First-principles data

- cadmium lead selenide Cd₃PbSe₄ (space group R3m, #160): GGA-PBEsol unit cell volume (hexagonal axes) 730.4 Å³, number of atoms in the cell 24
- CuAg₃Cd₂Ge₂S₄Se₄ (space group C2, #5): GGA-PBEsol unit cell volume 738.4 Å³, number of atoms in the cell 32, volume per atom 23.08 Å³
- Li₃CuB₄C₄ (space group P2/m, #10): PET-OMat-S (machine-learned potential) unit cell volume 95.70 Å³, number of formula units Z 1
- cubic Hf₃N₄: r²SCAN unit cell volume (Z = 4) 300.2 Å³
- SmFe6S8 (space group R-3): GGA-PBE unit cell volume (hexagonal axes, Z = 3) 706.0 Å³
- WSSe (space group R3m, #160): PET-OMat-S+D3(BJ) (machine-learned potential) unit cell volume (hexagonal axes) 168.1 Å³, number of formula units Z 3
- intermetallic ReRu (space group R-3m, #166): PET-OMat-S (machine-learned potential) unit cell volume (hexagonal axes, 6 atoms) 86.82 Å³
- Ca₄GeP (space group P4/mmm, #123): r²SCAN unit cell volume (6 atoms) 170.6 Å³, volume per atom 28.43 Å³
- ordered In₀.₅Ga₀.₅As (space group R-3m, #166): CHGNet 0.3.0 (machine-learned potential) unit cell volume (hexagonal axes) 265.5 Å³, number of atoms in the cell 12
- Nb₂NPO (space group P2/m, #10): PET-OMAD-S (machine-learned potential) unit cell volume (Z = 1) 86.17 Å³
- intermetallic Co₃Rh₂PtNi₂ (space group Cm, #8): GGA-PBEsol unit cell volume (Z = 2) 191.8 Å³
- FePO₄ (space group P-1, #2): r2SCAN+U unit cell volume 156.2 Å³, number of atoms in the cell 12, volume per atom 13.02 Å³
- CaNi2Ga2 (space group Fmmm): GGA-PBEsol unit cell volume (Z = 4) 323.6 Å³, volume per atom 16.18 Å³
- Li2BeF4 (space group R-3): r2SCANh unit cell volume (hexagonal axes, Z = 18) 1341 Å³, volume per atom 10.64 Å³
- palladium copper germanide PdCuGe₄ (space group R-3m, #166): PET-OMat-S (machine-learned potential) unit cell volume (hexagonal axes) 324.6 Å³, number of atoms in the cell 18, volume per atom 18.03 Å³
- chalcopyrite MgGeAs₂: GGA-PBEsol unit cell volume 393.6 Å³, number of formula units Z 4
- RuPt (space group P4/mmm): r2SCAN+rVV10 unit cell volume (Z = 1) 28.61 Å³
- thallium gallium sulfide Tl₃GaS₄ (space group I422, #97): MACE-MPA-0 (machine-learned potential) unit cell volume (16 atoms) 416.0 Å³
- BaCu₂GeS₄ (space group P3₁21, #152): r2SCAN+D3(BJ)-ATM unit cell volume 512.0 Å³, number of atoms in the cell 24
- intermetallic Mg₇Tl (space group P-6m2, #187): r²SCAN unit cell volume 180.1 Å³, number of atoms in the cell 8
- bismuth sulfide Bi₂S₃ (space group R-3m, #166): PBE+D3 unit cell volume (hexagonal axes, 15 atoms) 392.1 Å³
- YPt3Ge (space group P4mm): rev-vdW-DF2 unit cell volume 95.16 Å³, number of formula units Z 1
- vanadium iron boride V₂FeB₇ (space group R-3m, #166): r²SCAN unit cell volume (hexagonal axes) 456.6 Å³, number of formula units Z 6, volume per atom 7.610 Å³
- Co₆SiP₂ (space group I4/mmm, #139): r2SCAN+rVV10 unit cell volume (Z = 2) 202.7 Å³